First-principles data

According to LDA, AuNi3 in Pm-3m (remark: another spin order may be lower) has a total spin moment of 1.43 μB per formula unit.
According to r2SCANh, LiGeSbTe3 in P1 has a total magnetization per formula unit of 0.00 μB.
According to r2SCAN+U, CrAl2FeO6 in R3 has a magnetic moment of 2.0 μB per formula unit.
According to r²SCAN, HfMoSb in I4/mmm has a magnetic moment of 0.00 μB per formula unit.
According to r²SCAN, Pb2NaKO3 in C2 has a total spin moment per formula unit of 0.00 μB.
At the r²SCAN level, Ti5C4N in R-3m shows a total magnetic moment per formula unit of 0.00 μB.
At the LDA level, RuNdO3 in Pm-3m (remark: another spin order may be lower) shows a magnetic moment per formula unit of 2.70 μB.
According to r²SCAN, AuCu2LaBa2O7 in Pmmm has a magnetic moment of 0.00 μB per formula unit.
According to r²SCAN, Ru2RhO6 in Pnnm has a M_tot of 0.00 μB per formula unit.
According to r²SCAN, GaAgOS in P2_1/c has a net moment of 0.00 μB/formula unit.
According to vdW-DF-C09, Al3Mn4Ti2 in P-3m1 (remark: other calculations of this phase find no net moment) has a magnetic moment per formula unit of 2.88 μB.
According to PBEsol, Al4Ir5Mn in P4/mmm (remark: other calculations of this phase find no net moment) has a magnetic moment per formula unit of 4.33 μB.
At the r2SCAN+rVV10 level, LaHSe in P6_3/mmc shows a net magnetic moment of 0.00 μB/formula unit.
At the N12 level, Au2UB2C in I4/mmm shows a magnetic moment per formula unit of 0.00 μB.
At the r2SCAN+rVV10 level, Ta2FeSe6 in P-31m shows a total magnetic moment of 0.00 μB per formula unit.
According to rev-vdW-DF2+U, Co2ZrY in P4/mmm (remark: doubtful; other calculations of this phase find no net moment) has a magnetic moment of 0.86 μB per formula unit.
According to r²SCAN, MgAg2SiTe4 in I-42m has a total spin moment of 0.00 μB/formula unit.
According to r²SCAN, Er2BiN2 in I4/mmm (remark: another spin order may be lower) has a total spin moment per formula unit of 6.14 μB.
At the r2SCAN+U level, FeBaF6 in R-3m shows a magnetic moment of 4.0 μB/formula unit.
At the LDA level, CoMn5 in Cmmm (remark: other calculations of this phase find no net moment) shows a total spin moment of 0.55 μB/formula unit.
At the LDA level, PdPtNiFe9 in Pm (remark: another spin order may be lower) shows a magnetic moment of 25.09 μB per formula unit.
At the r²SCAN level, CaCu5-type Cu5Y in P6/mmm shows a magnetic moment per formula unit of 0.00 μB.
At the r²SCAN level, SnSiS4 in I-4 shows a net magnetic moment of 0.00 μB per formula unit.
According to PBEsol, Co7Mn in Fm-3m (remark: doubtful) has a total magnetic moment per formula unit of 13.00 μB.